Computed values

With r²SCAN+rVV10, we obtain for orthorhombic CuAsS2 in Pnma an isochoric specific heat at 298 K of 0.450 J/(g K).
Calculations on BaGaAlTe4 in P4/nbm with r²SCAN+rVV10 yield an isochoric specific heat at 298 K of 0.224 J/(g K).
Calculations on rhombohedral TiV2MoO6 in R3 with r²SCAN+U yield an isochoric specific heat at 298 K of 0.557 J/(g K).
Calculations on orthorhombic Sc2CrTeO8 in Cmmm with r²SCAN yield an isochoric specific heat at 298 K of 0.552 J/(g K).
Calculations on HfTiS6 in Pm with r²SCAN+rVV10 yield an isochoric specific heat at 298 K of 0.418 J/(g K).
Calculations on monoclinic NiPdGaF6 in C2/c with r²SCAN+U yield an isochoric specific heat at 298 K of 0.543 J/(g K).
With r²SCAN, we obtain for tetragonal HfTi2Ni4Sb4 in I-42m an isochoric specific heat at 298 K of 0.256 J/(g K).
Calculations on monoclinic Cu2HgSiTe2S2 in C2 with r²SCAN yield an isochoric specific heat at 298 K of 0.274 J/(g K).
Calculations on cubic NaLi2Sb in Fm-3m with r²SCAN yield an isochoric specific heat at 298 K of 0.573 J/(g K).
Calculations on monoclinic LaSc3S6 in P21/m with r²SCAN yield an isochoric specific heat at 298 K of 0.486 J/(g K).
With r²SCAN, we obtain for monoclinic BaPt2S4 in P21/m an isochoric specific heat at 298 K of 0.239 J/(g K).
Calculations on monoclinic CaNi2O4 in P2/c with r²SCAN+U yield an isochoric specific heat at 298 K of 0.594 J/(g K).